Simulation summary

We ran r²SCAN on rhombohedral Bi₂ScInO₆ [R3] and found that its C_V at 50 K is 45 J/(mol K), its C_V at 100 K is 99 J/(mol K), its C_V at 200 K is 172 J/(mol K), its C_V at 298 K is 206 J/(mol K), its C_V at 600 K is 237 J/(mol K) and its C_V at 1000 K is 245 J/(mol K).
When monoclinic K₃BS₃ [P2₁/c] is calculated with r2SCAN+rVV10, the C_V at 50 K is 58.1 J/(mol K), the C_V at 100 K is 105.0 J/(mol K), the C_V at 200 K is 137.9 J/(mol K), the C_V at 298 K is 151.9 J/(mol K), the C_V at 600 K is 167.3 J/(mol K) and the C_V at 1000 K is 171.5 J/(mol K).
We ran r2SCAN+U on orthorhombic Ba₄Mn₂O₇ [Cmce] and found that its C_V at 50 K is 62 J/(mol K), its C_V at 100 K is 144 J/(mol K), its C_V at 200 K is 238 J/(mol K), its C_V at 298 K is 277 J/(mol K), its C_V at 600 K is 311 J/(mol K) and its C_V at 1000 K is 320 J/(mol K).
We ran r2SCAN+U on monoclinic TaVO₄ [C2/m] and found that its C_V at 50 K is 12.6 J/(mol K), its C_V at 100 K is 41.4 J/(mol K), its C_V at 200 K is 87.0 J/(mol K), its C_V at 298 K is 111.0 J/(mol K), its C_V at 600 K is 136.8 J/(mol K) and its C_V at 1000 K is 144.6 J/(mol K).
We ran r²SCAN on Sr3CaIr2O9 [P21/c] and found that its C_V at 50 K is 60 J/(mol K), its C_V at 100 K is 146 J/(mol K), its C_V at 200 K is 252 J/(mol K), its C_V at 298 K is 303 J/(mol K), its C_V at 600 K is 352 J/(mol K) and its C_V at 1000 K is 366 J/(mol K).
When trigonal CdZnSeS [P3m1] is calculated with r²SCAN, the C_V at 50 K is 34.4 J/(mol K), the C_V at 100 K is 64.8 J/(mol K), the C_V at 200 K is 87.6 J/(mol K), the C_V at 298 K is 94.0 J/(mol K), the C_V at 600 K is 98.4 J/(mol K) and the C_V at 1000 K is 99.2 J/(mol K).
When monoclinic Sr₃Y₂UP₆ [C2/m] is calculated with r2SCAN+rVV10, the C_V at 50 K is 71 J/(mol K), the C_V at 100 K is 174 J/(mol K), the C_V at 200 K is 256 J/(mol K), the C_V at 298 K is 278 J/(mol K), the C_V at 600 K is 294 J/(mol K) and the C_V at 1000 K is 298 J/(mol K).
We ran r²SCAN on ScGe2 [Cmcm] and found that its C_V at 50 K is 20.1 J/(mol K), its C_V at 100 K is 47.7 J/(mol K), its C_V at 200 K is 66.0 J/(mol K), its C_V at 298 K is 70.5 J/(mol K), its C_V at 600 K is 73.8 J/(mol K) and its C_V at 1000 K is 74.4 J/(mol K).
We ran r²SCAN on monoclinic CuInW₂O₈ [C2/c] and found that its C_V at 50 K is 41 J/(mol K), its C_V at 100 K is 101 J/(mol K), its C_V at 200 K is 181 J/(mol K), its C_V at 298 K is 226 J/(mol K), its C_V at 600 K is 275 J/(mol K) and its C_V at 1000 K is 290 J/(mol K).
We ran r²SCAN on Y2CuAuO4 [P-6m2] and found that its C_V at 50 K is 45.6 J/(mol K), its C_V at 100 K is 84.8 J/(mol K), its C_V at 200 K is 136.8 J/(mol K), its C_V at 298 K is 163.2 J/(mol K), its C_V at 600 K is 188.8 J/(mol K) and its C_V at 1000 K is 195.2 J/(mol K).
We ran r²SCAN on chopinite Mg3(PO4)2 [P21/c] and found that its C_V at 50 K is 16 J/(mol K), its C_V at 100 K is 68 J/(mol K), its C_V at 200 K is 156 J/(mol K), its C_V at 298 K is 209 J/(mol K), its C_V at 600 K is 281 J/(mol K) and its C_V at 1000 K is 307 J/(mol K). When Mg3(PO4)2 (P21/c) is measured, the heat capacity is 213.47 J/(mol K) (298 K).
When cubic Ag₃Ge₅P₆ [I4̄3m] is calculated with r²SCAN, the C_V at 50 K is 97 J/(mol K), the C_V at 100 K is 186 J/(mol K), the C_V at 200 K is 280 J/(mol K), the C_V at 298 K is 314 J/(mol K), the C_V at 600 K is 340 J/(mol K) and the C_V at 1000 K is 346 J/(mol K). Experimentally, Ag3Ge5P6 (I-43m) has a heat capacity of 610.4 J/(mol K) for Ag6Ge10P12 (300 K, smoothed by polynomial fit to measured data, heat flow calorimetry).
When CaNiPt3O8 [R-3m] is calculated with r2SCAN+U, the C_V at 50 K is 34 J/(mol K), the C_V at 100 K is 86 J/(mol K), the C_V at 200 K is 179 J/(mol K), the C_V at 298 K is 238 J/(mol K), the C_V at 600 K is 298 J/(mol K) and the C_V at 1000 K is 315 J/(mol K).
When rutile iron(II) fluoride (FeF2) [P4₂/mnm] is calculated with r2SCAN+U, the C_V at 50 K is 11.4 J/(mol K), the C_V at 100 K is 31.8 J/(mol K), the C_V at 200 K is 55.5 J/(mol K), the C_V at 298 K is 64.5 J/(mol K), the C_V at 600 K is 72.0 J/(mol K) and the C_V at 1000 K is 73.8 J/(mol K). As measured, FeF2 (P42/mnm) has a heat capacity of 68.1 J/(mol K) (298 K).
We ran r²SCAN on monoclinic Ag₄HgGe₂S₇ [Cc] and found that its C_V at 50 K is 133 J/(mol K), its C_V at 100 K is 216 J/(mol K), its C_V at 200 K is 295 J/(mol K), its C_V at 298 K is 322 J/(mol K), its C_V at 600 K is 342 J/(mol K) and its C_V at 1000 K is 347 J/(mol K).
We ran r²SCAN on orthorhombic ScTi₂N₃ [Immm] and found that its C_V at 50 K is 5.4 J/(mol K), its C_V at 100 K is 30.6 J/(mol K), its C_V at 200 K is 81.6 J/(mol K), its C_V at 298 K is 109.8 J/(mol K), its C_V at 600 K is 138.0 J/(mol K) and its C_V at 1000 K is 145.2 J/(mol K).
We ran r2SCAN+U on orthorhombic sodium nickel fluoride (NaNiF3) [Pnma] and found that its C_V at 50 K is 17.0 J/(mol K), its C_V at 100 K is 52.5 J/(mol K), its C_V at 200 K is 92.5 J/(mol K), its C_V at 298 K is 108.0 J/(mol K), its C_V at 600 K is 120.0 J/(mol K) and its C_V at 1000 K is 123.0 J/(mol K).
We ran r2SCAN+U on monoclinic Sr₃Cr₂TiO₉ [C2] and found that its C_V at 50 K is 42 J/(mol K), its C_V at 100 K is 125 J/(mol K), its C_V at 200 K is 238 J/(mol K), its C_V at 298 K is 296 J/(mol K), its C_V at 600 K is 350 J/(mol K) and its C_V at 1000 K is 364 J/(mol K).
We ran r2SCAN+U on monoclinic FeNbO₃F [P2₁/m] and found that its C_V at 50 K is 19.2 J/(mol K), its C_V at 100 K is 54.6 J/(mol K), its C_V at 200 K is 97.2 J/(mol K), its C_V at 298 K is 117.6 J/(mol K), its C_V at 600 K is 139.2 J/(mol K) and its C_V at 1000 K is 145.8 J/(mol K).
We ran r²SCAN on tetragonal Ba₂IrO₄ [I4₁/acd] and found that its C_V at 50 K is 39.2 J/(mol K), its C_V at 100 K is 84.0 J/(mol K), its C_V at 200 K is 130.9 J/(mol K), its C_V at 298 K is 150.5 J/(mol K), its C_V at 600 K is 167.3 J/(mol K) and its C_V at 1000 K is 172.2 J/(mol K).
We ran r²SCAN on AuRhS2 [C2/c] and found that its C_V at 50 K is 24.8 J/(mol K), its C_V at 100 K is 48.0 J/(mol K), its C_V at 200 K is 77.2 J/(mol K), its C_V at 298 K is 88.0 J/(mol K), its C_V at 600 K is 96.8 J/(mol K) and its C_V at 1000 K is 98.8 J/(mol K).
When AgAlP2S6 [Fdd2] is calculated with r²SCAN, the C_V at 50 K is 58 J/(mol K), the C_V at 100 K is 116 J/(mol K), the C_V at 200 K is 182 J/(mol K), the C_V at 298 K is 211 J/(mol K), the C_V at 600 K is 238 J/(mol K) and the C_V at 1000 K is 245 J/(mol K).
We ran r²SCAN on orthorhombic bismuth indate (BiInO3) [Pnma] and found that its C_V at 50 K is 25.5 J/(mol K), its C_V at 100 K is 54.5 J/(mol K), its C_V at 200 K is 89.5 J/(mol K), its C_V at 298 K is 105.0 J/(mol K), its C_V at 600 K is 119.0 J/(mol K) and its C_V at 1000 K is 122.5 J/(mol K).
We ran r²SCAN on tetragonal SrMgGe [P4/nmm] and found that its C_V at 50 K is 25.2 J/(mol K), its C_V at 100 K is 51.0 J/(mol K), its C_V at 200 K is 66.9 J/(mol K), its C_V at 298 K is 71.1 J/(mol K), its C_V at 600 K is 73.8 J/(mol K) and its C_V at 1000 K is 74.4 J/(mol K).
We ran r2SCAN+rVV10 on Hg(NH2)Cl [Pmma] and found that its C_V at 50 K is 31.0 J/(mol K), its C_V at 100 K is 47.5 J/(mol K), its C_V at 200 K is 62.5 J/(mol K), its C_V at 298 K is 73.5 J/(mol K), its C_V at 600 K is 92.5 J/(mol K) and its C_V at 1000 K is 104.0 J/(mol K).
We ran r²SCAN on orthorhombic RbY(SeO₃)₂ [Pnma] and found that its C_V at 50 K is 58 J/(mol K), its C_V at 100 K is 110 J/(mol K), its C_V at 200 K is 166 J/(mol K), its C_V at 298 K is 196 J/(mol K), its C_V at 600 K is 231 J/(mol K) and its C_V at 1000 K is 242 J/(mol K).
When MgVO3 [Cmcm] is calculated with r2SCAN+U, the C_V at 50 K is 10.0 J/(mol K), the C_V at 100 K is 30.5 J/(mol K), the C_V at 298 K is 89.0 J/(mol K), the C_V at 600 K is 113.0 J/(mol K) and the C_V at 1000 K is 120.0 J/(mol K).
When cubic potassium thioantimonite (K3SbS3) [P2₁3] is calculated with r2SCAN+rVV10, the C_V at 50 K is 68.6 J/(mol K), the C_V at 100 K is 121.1 J/(mol K), the C_V at 200 K is 156.1 J/(mol K), the C_V at 298 K is 165.2 J/(mol K), the C_V at 600 K is 172.2 J/(mol K) and the C_V at 1000 K is 173.6 J/(mol K).
When W3MoSe6S2 [P3m1] is calculated with r2SCAN+rVV10, the C_V at 50 K is 56 J/(mol K), the C_V at 100 K is 150 J/(mol K), the C_V at 200 K is 241 J/(mol K), the C_V at 298 K is 270 J/(mol K), the C_V at 600 K is 292 J/(mol K) and the C_V at 1000 K is 296 J/(mol K).
When cubic barium telluride (BaTe) [Pm3̄m] is calculated with r2SCAN+rVV10, the C_V at 50 K is 34.4 J/(mol K), the C_V at 100 K is 45.2 J/(mol K), the C_V at 200 K is 48.6 J/(mol K), the C_V at 298 K is 49.4 J/(mol K), the C_V at 600 K is 49.8 J/(mol K) and the C_V at 1000 K is 49.8 J/(mol K).
We ran r²SCAN on cubic potassium metaantimonate (KSbO3) [Fd3̄m] and found that its C_V at 50 K is 15.5 J/(mol K), its C_V at 100 K is 41.5 J/(mol K), its C_V at 200 K is 77.5 J/(mol K), its C_V at 298 K is 96.5 J/(mol K), its C_V at 600 K is 116.0 J/(mol K) and its C_V at 1000 K is 121.5 J/(mol K).
We ran r2SCAN+rVV10 on monoclinic Rb₃BS₃ [P2₁/c] and found that its C_V at 50 K is 74.9 J/(mol K), its C_V at 100 K is 113.4 J/(mol K), its C_V at 200 K is 140.7 J/(mol K), its C_V at 298 K is 153.3 J/(mol K), its C_V at 600 K is 167.3 J/(mol K) and its C_V at 1000 K is 172.2 J/(mol K).